DFT results

Formula, Symmetry, Functional, Result
LaY2Co4Pb2, C2/m, SevenNet-l3i5 (machine-learned potential), conventional cell volume (Z = 2) 373.0 Å³
CsMnSb2, I4/mmm, r2SCAN+rVV10, conventional cell volume (16 atoms) 547.7 Å³
La2PdZnAs2O2, P-4m2, WC, conventional cell volume (8 atoms) 145.7 Å³
BaCaAu2AsP, C2/m, DFT (PBEsol), conventional cell volume (24 atoms) 556.1 Å³
CaCd3Zn8Te12, P1, HSEsol, conventional cell volume (Z = 1) 730.8 Å³
LuCu3O4, Pm-3n, r2SCAN meta-GGA, conventional cell volume 171.5 Å³; number of formula units Z 2; volume per atom 10.72 Å³
TiIrSi2, P2_1/m, r2SCAN meta-GGA, conventional cell volume (Z = 2) 113.2 Å³
Sb2O3, C2/m, r2SCAN+rVV10, conventional cell volume (Z = 4) 346.2 Å³
NbSnS2Se2, C2/m, rVV10, conventional cell volume (12 atoms) 277.2 Å³; volume per atom 23.10 Å³
Zr2W2C3, R-3m, HSE06 hybrid DFT, "conventional cell volume (hexagonal axes, 21 atoms) 262.5 Å³"
orthorhombic CaVO3, Pnma, r2SCAN+rVV10, conventional cell volume (Z = 4) 209.8 Å³; volume per atom 10.49 Å³
Ba2ZrTiO6, P4/mmm, LDA+U, conventional cell volume (10 atoms) 134.2 Å³
PbCu2O2, C2/c, optB88-vdW, conventional cell volume (20 atoms) 309.6 Å³
Ba3In(BO3)3, R-3, r2SCAN meta-GGA, conventional cell volume (hexagonal axes) 1330 Å³; number of atoms in the cell 96; volume per atom 13.85 Å³
Zn4In2AsPN8, Pm, DFT (PBEsol), conventional cell volume 190.2 Å³; number of atoms in the cell 16
Pt3Ir2Al, Cmmm, DFT (PBEsol), conventional cell volume 346.9 Å³; number of formula units Z 4
AgHg2InS4, I-42m, HSE06 hybrid DFT, conventional cell volume (Z = 2) 406.1 Å³
Hg2TeSe, P-4m2, r2SCAN+rVV10, conventional cell volume 127.3 Å³; number of formula units Z 1; volume per atom 31.82 Å³
Na3LaBr6, C2, r2SCAN+rVV10, conventional cell volume (20 atoms) 629.2 Å³; volume per atom 31.46 Å³
VS4I, P-1, r2SCAN+rVV10, conventional cell volume (12 atoms) 299.4 Å³; volume per atom 24.95 Å³
Cs2PdF6, Fm-3m, PET-MAD-S 1.6+D3(BJ) (machine-learned potential), conventional cell volume (36 atoms) 712.1 Å³
Zr2Si3Ge, Amm2, DFT (PBEsol), conventional cell volume 200.2 Å³; number of formula units Z 2
Sr2Cd4AlInSi2, C2, HISS, conventional cell volume 477.2 Å³; number of atoms in the cell 20; volume per atom 23.86 Å³
Pb3WO6, C2/m, OFR2, conventional cell volume (20 atoms) 305.6 Å³; volume per atom 15.28 Å³